Simulation summary

Crystal  Symmetry  System  Theory  Result
C13H12O5  P21, monoclinic  -  r²SCAN+rVV10  mean atomic volume 9.3 Å³ per atom
Y3NiPd2In3  P-62m  -  DFT (r2SCAN)  occupation n_5s per In atom 1.1; DOS-weighted average of E − EF over occupied In 5s states -5.79 eV; occupation n_5p per In atom 2.3; DOS-weighted average of E − EF over occupied In 5p states -2.44 eV
Li2HPO3·H2O  P21/c, monoclinic  F on the O site, Wyckoff 4e, x = 0.26, y = 0.14, z = 0.25  DD-RSH-CAM  (-/+) level relative to the valence band maximum 5.95 eV; (-/+) level's depth below the conduction band minimum 4.90 eV
Sr6Mn2RuO12  C2/m  -  r²SCAN+U  d ln M/d ln V 0.42; bulk modulus under hydrostatic loading 130 GPa
Ni2Au3CuSn6  P-31m  P-31m order with 33% unlike pairs  DFT (r2SCAN)  crystallographic density Dx 10.33 g/cm^3; avg. NN distance rNN 2.638 Å; cell parameter a 7.185 Å; c 10.67 Å
Gd3In  Pm-3m, cubic  -  DFT (r2SCAN)  occupation n_5d per Gd atom 2.1; DOS-weighted average of E − EF over occupied Gd 5d states -1.20 eV; occupation n_4f per Gd atom 7.0; DOS-weighted average of E − EF over occupied Gd 4f states -5.44 eV; occupation n_5s per In atom 1.1; DOS-weighted average of E − EF over occupied In 5s states -5.44 eV
Al4Au4La  P42/nmc, tetragonal  -  DFT (r2SCAN)  plasma frequency 4.40 eV; rms band velocity at the Fermi level 6.11 ×10⁵ m/s; resistivity–mean free path product (ρλ) 16.4 ×10⁻¹⁶ Ω m²; lowest Drude plasma frequency 3.46 eV; ωp,max 4.80 eV; best-axis ρλ 13.7 ×10⁻¹⁶ Ω m²
BaH2Ni3O10V2 (0001)  R-3m, rhombohedral  top layer half a plane of BaO2, then H  r²SCAN+U  surface formation energy 0.69 J m⁻²